crystal	space group	case	functional	migration barrier in all three directions [eV]
Ca6In2O	Fm-3m	Ca migration by the interstitial mechanism, path: the easiest that leads in all three directions	r2SCAN on a learned potential's paths	0.25